DFT results

Ba1 Fe2 Ir1 O8(1 -1 0) (#2), top layer O, then O
functional: DFT-r2SCAN
surface energy per unit area: 0.6 J m⁻²

FeCoSi (Pnma), dilute Ti solute
functional: DFT-r2SCAN
remark: it replaces Fe
enthalpy of solution at saturation: 0.48 eV
relaxation volume ΔV_rel: 2.3 Å³ per solute atom

Mo1 Ti1 Zr1 (#74)
functional: DFT-r2SCAN
ρλ along the worst axis: 15.8 ×10⁻¹⁶ Ω m²

Ni2Ga3 (P-3m1)
functional: DFT-r2SCAN
mean Bader basin volume V_Bader of Ni: 12.9 Å^3
mean Bader basin volume V_Bader of Ga: 14.1 Å^3

Ag1 Au5 Pd6 (#10)
functional: DFT-PBEsol
remark: doubtful: the average over energy may be far from the value at the Fermi level itself, and can even change the other way
near-Fermi-level density of states (DOS, window half-width ≈ 0.4 eV): 0.835 states/eV per atom

B4 Dy1 Fe1 (#65)
functional: r²SCAN, harmonic
lowest Γ-point optical phonon frequency (r2SCAN, negative if imaginary): 145 cm⁻¹
highest optical phonon frequency at the Gamma point calculated with r2SCAN without LO/TO splitting: 942 cm⁻¹
softest cell-doubling zone-boundary phonon in r2SCAN (imaginary frequencies given as negative): 112 cm⁻¹
most negative vibrational frequency with the r2SCAN meta-GGA (0 if all frequencies are real): 0 cm⁻¹
ω_max (r2SCAN): 950 cm⁻¹
average phonon frequency ⟨ω⟩ calculated with r2SCAN: 477 cm⁻¹

C1 Ho2 N6 Si4 (#14), Al on the Si site (Al_Si), site multiplicity 4, Wyckoff letter e, coordinates 0.18 0.23 0.66
functional: r²SCAN with HSE06 band edges
remark: further charges may be stable; 4f levels left out
(0/1-) acceptor level above the valence band: 0.55 eV
(0/1-) acceptor level below the conduction band: 3.87 eV

BL Ni(OH)2
functional: r²SCAN+rVV10
W_sep: 0.632 J m⁻²
shear stiffness per unit area: 87.6 GPa/nm
spacing between the closest atomic planes of the two layers: 0.528 angstrom

Ru5 Sc6 Sn1 (#71)
functional: DFT-r2SCAN
electric field gradient Vzz at Sn: 3.96 ×10²¹ V/m²
quadrupole asymmetry parameter for tin: 0.30

O1 Ra1 (#225)
functional: DFT-HSE06
remark: or more
HSE06 minimum direct CB1–CB2 splitting near the CBM: 3 eV

As1 Ge1 Te3 (#11)
functional: r²SCAN+rVV10
CIELAB lightness: 81
redness (a*): -1
CIE 1976 b* coordinate: -4
C*: 4

B3 N6 Na1 Sr4 (#229)
functional: r²SCAN+U ΔSCF, scaled to measurement
predicted lowest Ce³⁺ 4f → 5d excitation energy: 2.73 eV

Os1 Sb3 V1 (#116)
functional: DFT-r2SCAN
heat of formation: 0.1 eV/atom

Mg2ZnN2 (R-3m), temperature: 300, grain: 20
functional: DFT-r2SCAN
κL along c at 300 K (r2SCAN-BTE): 45.45 W/(m·K)

S3 Se1 Sn3 (#11)
functional: r²SCAN+rVV10
bulk modulus B0: 25 GPa

Sr3Mn2O8 (R-3m)
functional: DFT-HSE06
calculated electronic band gap: 3.6 eV

Cr1 Ge2 Ni9 (#123)
functional: DFT-r2SCAN
ρλ along the worst axis: 28.7 ×10⁻¹⁶ Ω m²
spin polarization of the current: 19 %

As4 Au2 Sr3 Zn2 (#164)
functional: PET-MAD-S 1.6 (machine-learned potential)
remark: without LO-TO splitting
maximum zone-center phonon frequency (no LO-TO splitting): 200 cm⁻¹

Co1 Cs1 Se3 Ti1 (#11)
functional: r²SCAN+rVV10 shifted to the HSE06 gap
calculated onset–gap separation (E_onset − E_gap): 0.12 eV
lowest photon energy with direct absorption coefficient α_dir ≥ 10 μm⁻¹: 1.25 eV
linear absorption coefficient (direct transitions, 589 nm): 27 per μm
ideal solar cell efficiency for a 0.5 μm thick absorber with direct absorption only: 25.7 %

Ca1 La2 Se4 Y1 (#10)
functional: r²SCAN+rVV10
electric field gradient Vzz at Ca: 0.17 ×10²¹ V/m²
quadrupole asymmetry parameter for calcium: 0.22
Ca NQCC (absolute value): 0.172 MHz
position of the highest-frequency peak in the calcium NQR spectrum: 0.037 MHz
electric field gradient Vzz at Y: 0.42 ×10²¹ V/m²
quadrupole asymmetry parameter for yttrium: 0.94

β-Mg2V2O7 (001) grown on thortveitite-type Lu2Si2O7 (110)
functional: r²SCAN+rVV10
ideal work of separation: 2.26 J m⁻²
shortest interatomic distance across the interface: 2.08 angstrom
interface dipole Δ: 0.12 eV

Tl2Co(SeO4)2·6H2O (#14)
functional: r²SCAN+U
magnitude of the spin contribution to the cobalt magnetic moment in the presence of SOC: 2.64 μ_B
total spin moment M_spin with spin–orbit coupling (SOC): 3.00 μB per formula unit

Ca3 Pt1 Sr1 (#5)
functional: DFT-r2SCAN
minimum Ca–Pt interatomic distance: 2.81 angstrom
minimum Sr–Pt interatomic distance: 2.94 angstrom

Mg1 Sb2 Zn2 (#164)
functional: DFT-r2SCAN
orbital-resolved DOS at EF for Zn 3d (eV⁻¹ per Zn atom): 0.005
orbital-resolved DOS at EF for Sb 5s (eV⁻¹ per Sb atom): 0.010
orbital-resolved DOS at EF for Sb 5p (eV⁻¹ per Sb atom): 0.17